Computed values

Calculations on V6PtAl in Pm-3 with PBEsol yield a cell volume of 107.1 Å³ and a number of atoms in the cell of 8. Calculations on rhombohedral ScZr4B6C2 in R-3m with r2SCAN yield a cell volume (hexagonal axes, 39 atoms) of 434.1 Å³ and a volume per atom of 11.13 Å³.